[HSE06 + spin-orbit coupling] C4H5AgN2 (space group P2_1/c), electron carriers: thermopower at 900 K for a doping level of 1e+18 cm⁻³ = -762 uV/K, thermopower at 900 K for a doping level of 1e+19 cm⁻³ = -564 uV/K, thermopower at 900 K for a doping level of 1e+20 cm⁻³ = -365 uV/K, thermopower at 900 K for a doping level of 1e+21 cm⁻³ = -165 uV/K
[r2SCAN] Ru on a F-terminated diamond(111) substrate: interface energy per unit area = -2.58 J/m2
[r²SCAN shifted to the HSE06 gap] CaTe2O5 (space group Pbcn): direct absorption onset at α = 1 μm⁻¹ = 4.11 eV, calculated absorption threshold measured from the band-gap energy = 0.21 eV, direct absorption onset at α = 10 μm⁻¹ = 4.55 eV, α_direct at λ = 589 nm = 0.00 per μm, photovoltaic efficiency limit of a 0.5 μm film from direct optical transitions = 0.0 %
[r2SCAN] Sn2Ga2Ba (space group I4/mmm): n(Ba 5p) per atom summed over filled states = 6.0, occupied Ba 5p band center relative to the Fermi level = -14.51 eV, n(Ga 4s) per atom summed over filled states = 1.4, occupied Ga 4s band center relative to the Fermi level = -5.96 eV, n(Ga 4p) per atom summed over filled states = 2.2, occupied Ga 4p band center relative to the Fermi level = -3.41 eV
[r2SCAN] Ni9Sc2La (space group P6_3/mmc): Bader volume averaged over La sites = 18.8 Å³, Bader volume averaged over Sc sites = 10.7 Å³, Bader volume averaged over Ni sites = 13.7 Å³
[r2SCAN] Ba2Sc2O5 (space group Pbam), at 600 K: median MFP of heat-carrying phonons = 11 nm, median group velocity of heat-carrying phonons = 2.8 km/s, median τph (heat carriers) = 3.6 ps
[r2SCAN] C3S (space group P6_3mc): E above hull = 28 meV per atom, E_coh = 6.07 eV per atom, theoretical density = 3.10 g/cm3; vs lab value: Ca3SiO5 (hatrurite, R3m): density 3.02 g/cm³
[r2SCAN] Zn2NiLa5 (space group Pbam): Vzz at the Ni nucleus = 18.2 ×10²¹ V/m², electric field gradient asymmetry η at the nickel nucleus = 0.16, magnitude of the Ni quadrupole coupling constant = 71.4 MHz, highest pure quadrupole resonance frequency of nickel = 35.8 MHz, Vzz at the Zn nucleus = 3.06 ×10²¹ V/m², electric field gradient asymmetry η at the zinc nucleus = 0.02
[r²SCAN+rVV10] C10H18 (space group P21/c): E above hull = 109 meV per atom, E_coh = 4.35 eV per atom, theoretical density = 1.03 g/cm3
[HSE06] Al3InZn2Se8 (space group C2): calculated minimum vertical gap between the valence and conduction bands = 2.77 eV, calculated electronic band gap Eg with SOC included = 2.64 eV
[r2SCAN] matlockite-type samarium oxide chloride, absolute temperature 300 K: phonon frequency at which cumulative κ_lat reaches 50% of the total = 83 1/cm, phonon frequency at which cumulative κ_lat reaches 90% of the total = 412 1/cm
[r2SCAN] Ti3CuNa3S8 (space group R-3m): volume per atom = 19.1 Å³/atom
[r2SCAN] AgCa2Sr(010) slab (space group Cmcm), terminated by Sr over 2 Ca: surface energy γ = 0.42 J/m2
[r2SCAN] RhTi10Sb5 (space group I422): width of the photon-energy range with hyperbolic dispersion = 0.00 eV, average interband dielectric loss factor ε″ over the 800–2500 nm band = 45
[r2SCAN] Ag13Sb2 (space group P-1): volume per atom = 18.4 Å³/atom
[r2SCAN] SnTaBa2O6 (space group P4/mmm), uniaxially strained by -0.75% along [110]: mean strain normal to the load axis = 0.216 %
[r2SCAN] Cr2ZrS4 (space group C2/m), at 300 K: phonon frequency below which 50% of the heat is carried for a grain size of 100 nm = 80 1/cm, phonon frequency below which 90% of the heat is carried for a grain size of 100 nm = 164 1/cm
[the study of doping limits (r²SCAN+rVV10, against HSE06's band edges)] Al3TeS2 (space group Cm): p-type pinning level E_pin − E_VBM = -0.21 eV, n-type doping limit below the conduction band minimum = -0.55 eV, larger of the n-type and p-type doping limits = -0.21 eV
[LDA (VWN)] AlVCo (space group I4mm), in the unit cell of CoFeAl: average DOS within approximately ±0.2 eV of the Fermi level = 0.917 states/eV per atom, average band velocity magnitude at EF = 2.540 10⁵ m/s
[r²SCAN+U] FeMnLiF6 (space group P321): vibrational Helmholtz free energy at 50 K = 52 meV per atom, vibrational Helmholtz free energy at 100 K = 50 meV per atom, vibrational Helmholtz free energy at 200 K = 39 meV per atom, vibrational Helmholtz free energy at 298 K = 19 meV per atom, vibrational Helmholtz free energy at 600 K = -80 meV per atom, vibrational Helmholtz free energy at 1000 K = -269 meV per atom
[r2SCAN] InCdAgF6 (space group P4_2nm): electron effective mass for density of states calculations = 0.46 m0, conduction band effective density of states Nc at 300 K = 7.9e+18 cm^-3, energy separation to the next conduction band = 1.60 eV, mh* = 4.9 m0, valence-band density-of-states effective mass = 21 m0, hole effective density of states (Nv) at 300 K = 2.5e+21 cm^-3
[PBEsol] Mg4SSe3 (space group Pmn2_1), P atom occupying a S lattice site (PS), sublattice concentration 1/4: net μ_spin per cell = 1 μB, maximum site-projected spin moment = 0.410 μB
[r²SCAN+U] WZrO5 (space group Pmmn): theoretical density = 6.23 g/cm3
[r2SCAN] Ca2Pt4GeSi3 (space group P-4m2) (remark: metallic, and in good metals electrons carry most of the heat): B/G = 4.53, longitudinal wave velocity = 4.28 km/s, transverse speed of sound = 1.77 km/s, average sound velocity = 2.00 km/s, θ_Debye = 229 K, κ_min = 0.64 W/m·K